First-principles data

With optB88-vdW, we obtain for L11 PtCo in R-3m a magnetic moment per formula unit of 2.15 μB.
Calculations on ScTaO3S in Cm, monoclinic with r2SCAN+rVV10 yield a magnetic moment per formula unit of 0.00 μB.
Calculations on MgAl3Te4I in P3m1, trigonal with r2SCAN+rVV10 yield a magnetic moment per formula unit of 0.00 μB.
Calculations on Zn8ZrTi7N16 in P1 with r2SCANh yield a magnetic moment per formula unit of 0.00 μB.
With r2SCAN+U, we obtain for MgCr2O4 in Cmcm a magnetic moment per formula unit of 0.00 μB.
Calculations on BaSe in Pm-3m with HSEsol yield a magnetic moment per formula unit of 0.00 μB.
With HSE, we obtain for spinel Sn3N4 in Fd-3m, cubic a magnetic moment per formula unit of 0.00 μB.
With r²SCAN, we obtain for Ti4CoPd3 in P4/mmm a magnetic moment per formula unit of 0.81 μB.
With r²SCAN, we obtain for CaLaMgSbO6 in Pc a magnetic moment per formula unit of 0.00 μB.
Calculations on Cu2CoSnSe4 in C2 with TPSS yield a magnetic moment per formula unit of 0.00 μB.
With r²SCAN, we obtain for Y3Sc6Tl2PbC3 in C2/m a magnetic moment per formula unit of 0.00 μB.
With r²SCAN, we obtain for CaZrV2O8 in I-4m2 a magnetic moment per formula unit of 0.00 μB.
Calculations on FeScSe3 in P3m1, trigonal with r2SCAN+rVV10 yield a magnetic moment per formula unit of 0.00 μB.
With r²SCAN, we obtain for Mg3Ru2In5 in P4/mmm, tetragonal (remark: the magnetic order is undecided) a magnetic moment per formula unit of 1.01 μB.
With r²SCAN, we obtain for HfTiV4 in F-43m, cubic a magnetic moment per formula unit of 0.00 μB.
With GGA-PBEsol, we obtain for CrAu5 in C2/m, monoclinic (remark: not the ground state) a magnetic moment per formula unit of 4.02 μB.
Calculations on AgCoTi2F11 in C2/m, monoclinic with r²SCAN (remark: another spin order may be lower) yield a magnetic moment per formula unit of 3.0 μB.
With r²SCAN, we obtain for Nb5Ge4 in P1 a magnetic moment per formula unit of 0.00 μB.
With r2SCANh, we obtain for KNa11Rh6F36 in P3, trigonal (remark: the magnetic order is undecided) a magnetic moment per formula unit of 0.00 μB.
Calculations on MgHgO2 in R-3m, rhombohedral with r2SCAN+rVV10 yield a magnetic moment per formula unit of 0.00 μB.
With r²SCAN, we obtain for CoRhSb2 in Pmma, orthorhombic a magnetic moment per formula unit of 0.00 μB.
Calculations on MoFeCu2 in Pmmm, orthorhombic with GGA-PBEsol yield a magnetic moment per formula unit of 0.00 μB.
With GGA-PBE, we obtain for CuMn2InSe4 in P42/nmc, tetragonal a magnetic moment per formula unit of 0.00 μB.
With SCAN, we obtain for VFeCoGe in F-43m a magnetic moment per formula unit of 2.00 μB.